Computed values

## Co3Ni2AgIn2 (R3m)
r²SCAN results
energy of formation: 0.2 eV per atom

## Rb3Tl3MnCl8 (R-3m)
r2SCAN+U+rVV10 results
computed band gap: 4.1 eV

## trigonal LaAuZnSb$_{2}$ (P3m1)
PBEsol results
lowest optical phonon at the zone centre (negative if imaginary): 55.88 cm⁻¹

## monoclinic Ag$_{2}$Al$_{2}$TeS$_{3}$ (C2), S-on-Al antisite ($\mathrm{S_{Al}}$)
r2SCAN with HSE06 band edges results
transition level above valence band (0/-1): 1.04 eV
transition level below conduction band (0/-1): 1.55 eV
transition level above valence band (-1/-3): 2.12 eV
transition level below conduction band (-1/-3): 0.47 eV

## tetragonal Hf$_{2}$ZrAl (P4/mmm), neutral vacant Zr site ($\mathrm{Va_{Zr}}$), 32-atom supercell, elemental reference states
optPBE-vdW results
remark: doubtful: it includes the strain energy of another functional's geometry
defect formation energy: 2.1 eV

## hexagonal BaAg$_{2}$ (P6/mmm)
HSE03 results
density of states within about 0.2 eV of the Fermi level: 0.330 states/eV per atom
mean Fermi velocity: 7.559 10⁵ m/s

## chalcopyrite ZnSnP2 (I-42d), Sb on Sn's site, in the growth that favours it most
r2SCAN with HSE06 band edges results
formation energy with Fermi level at valence band top (charge +1): 0.26 eV
formation energy with Fermi level at valence band top (charge 0): 1.44 eV
formation energy with Fermi level at valence band top (charge -1): 3.03 eV

## rhombohedral K$_{3}$Ac$_{3}$NpS$_{8}$ (R$\bar{3}$m)
HSE06 results
computed band gap: 2.9 eV

## tetragonal MgPd$_{5}$Ag$_{2}$ (I4/mmm)
r²SCAN results
field gradient Vzz (Mg): -0.04 ×10²¹ V/m²
field gradient Vzz (Ag): -1.46 ×10²¹ V/m²
field gradient's asymmetry (Ag): 0.00

## cubic Cs$_{2}$SnF$_{6}$ (cesium hexafluorostannate) (Fm$\bar{3}$m)
HSE06 results
remark: doubtful: it includes the strain energy of another functional's geometry
energy of formation: -2.9 eV per atom

## orthorhombic Ir$_{11}$Zn$_{6}$B$_{6}$ (Pmmm), 193Ir Mössbauer spectrum
r²SCAN results
mean isomer shift against Ir metal: -0.79 mm/s

## orthorhombic CaYIr$_{2}$Ga (Imm2), strained +4.5% in shear between [001] and [100]
optB88-vdW results
density of states within about 0.2 eV of the Fermi level: 0.546 states/eV per atom

## monoclinic K$_{2}$PaUSe$_{4}$ (P2/m)
r2SCAN+rVV10 results
largest spin moment within a sphere: 2.65 μB

## monoclinic VO$_{2}$F (vanadium dioxyfluoride) (Cc)
r²SCAN results
remark: signs depend on the cell's orientation
ions' part of the Pockels coefficient (r33): 72.8 pm/V
ions' part of the Pockels coefficient (r31): -48.8 pm/V
ions' part of the Pockels coefficient (r53): -26.2 pm/V
ions' part of the Pockels coefficient (r51): 23.6 pm/V
ions' part of the Pockels coefficient (r23): 17.2 pm/V
ions' part of the Pockels coefficient (r42): 8.63 pm/V

## orthorhombic ScTa$_{3}$Ru$_{4}$ (Pmmm)
r²SCAN results
colour CIELAB (L*): 77
colour CIELAB (a*): -1
colour CIELAB (b*): -3
colour CIELAB (C*): 3

## cubic YMnCo$_{4}$ (F$\bar{4}$3m)
phonons alone in PBEsol, with the spins held in order, at 300 K results
phonon-limited resistivity at 300 K: 20.90 μΩ cm
phonon-limited mean free path of electrons at 300 K: 17.5 nm

## tetragonal Mg$_{23}$MnB$_{8}$N$_{24}$ (I4mm)
HSE06 results
lattice constant a: 8.722 Å
lattice constant c: 15.69 Å

## film of hexagonal WS$_{2}$(0001) on cubic InP(111)B
r2SCAN+rVV10 results
work of separation: 0.257 J/m²
shortest distance across: 3.44 Å
interface dipole: -0.268 eV

## triclinic C$_{12}$H$_{24}$Ca$_{2}$N$_{6}$NiO$_{24}$ (P$\bar{1}$)
r2SCAN+U+rVV10 shifted to the HSE06 gap results
onset of direct absorption at 1 per μm: 4.15 eV
computed onset above band gap: 0.31 eV
onset of direct absorption at 10 per μm: 4.88 eV
direct absorption at 589 nm: 0.00 per μm
efficiency of an ideal solar cell 0.5 μm thick by direct absorption: 0.0 %

## orthorhombic Zr$_{3}$VN$_{4}$ (Pmm2)
r2SCAN+D3(BJ)-ATM results
density of states within about 0.2 eV of the Fermi level: 0.475 states/eV per atom

## tetragonal Nb$_{2}$AlW$_{12}$ (I4/m), strained +4.5% in shear between [110] and [001]
TASK results
density of states within about 0.4 eV of the Fermi level: 0.518 states/eV per atom

## cubic ZnIr$_{2}$S$_{4}$ (Fd$\bar{3}$m)
r2SCAN + SOC results
remark: The undoped crystal's own electrons and holes change the coefficient by 10 μV/K or more up to 10¹⁸ per cm³ at 900 K, and the second set's often at heavier doping and lower temperature too. Those values hang on the gap, and on giving electrons and holes the same relaxation time. r2SCAN usually makes a gap too narrow. HSE06 gives these bands a gap of 2.13 eV
undoped carriers of each sign (900 K): 2.2e+17 per cm³

## tetragonal Nb$_{4}$VMn$_{5}$ (P4/mmm)
r²SCAN results
states at the Fermi level: 0.58 per eV per atom

## trigonal ZrTaTe$_{4}$ (P$\bar{3}$m1)
r2SCAN+rVV10 results
absorption of a small sphere in water (400 to 700 nm): 18 μm²/μm³
absorption of a small sphere in water (700 to 1350 nm): 7.1 μm²/μm³

## film of cubic HfW$_{2}$(111) on rhombohedral HgIn(01$\bar{1}$2)
r2SCAN+rVV10 results
work of separation: 3.40 J/m²
shortest distance across: 2.88 Å
contact potential: 0.87 eV

## SrLuCuS3 (Cmcm), electrons
r2SCAN + SOC results
highest power factor over relaxation time (300 K): 3.7 ×10¹⁰ W/(m K² s)
highest power factor over relaxation time (600 K): 11 ×10¹⁰ W/(m K² s)
highest power factor over relaxation time (900 K): 19 ×10¹⁰ W/(m K² s)

## tetragonal Hf$_{3}$Ni$_{4}$Bi$_{4}$ (I$\bar{4}$2m), N at the Bi position ($\mathrm{N_{Bi}}$), 4c site (0, 0.5, 0), most favorable growth conditions for this defect
r2SCAN with HSE06 band edges results
remark: further charges may be stable
formation energy with Fermi level at valence band top (charge -1): 5.91 eV
formation energy with Fermi level at valence band top (charge -2): 6.08 eV
formation energy with Fermi level at valence band top (charge -3): 6.75 eV
formation energy with Fermi level at valence band top (charge -4): 7.44 eV

## monoclinic InGaZnO$_{4}$ (IGZO) (P2/m), Al–Sn defect pair ($\mathrm{Al_{Ga}}$–$\mathrm{Sn_{Ga}}$), alloy with ordered site occupancy
r²SCAN results
lowest energy found relative to the nearest pair (charge +1, 4.51 Å apart): 0.02 eV
lowest energy found relative to the nearest pair (charge +1, 4.61 Å apart): 0.03 eV

## tetragonal BiAsO$_{4}$ (bismuth arsenate) (I4$_{1}$/a), free carriers (electrons)
r2SCAN + SOC results
Seebeck coefficient at 900 K (doping 1e+18 per cm³): -717 μV/K
Seebeck coefficient at 900 K (doping 1e+19 per cm³): -519 μV/K
Seebeck coefficient at 900 K (doping 1e+20 per cm³): -322 μV/K
Seebeck coefficient at 900 K (doping 1e+21 per cm³): -140 μV/K

## orthorhombic Cs$_{2}$Sn$_{2}$O$_{3}$ (Pnma)
r2SCAN + SOC results
r2SCAN gap with the coupling: 2.90 eV

## tetragonal ZrPt$_{6}$Sn (P4/mmm)
HSE06 results
computed band gap: 0.0 eV

## crystalline Ti on amorphous HfSiO4 with 7 O/nm² between them
r2SCAN with HSE06 band edges results
remark: a learned potential made the glass; doubtful
hole barrier: 4.58 eV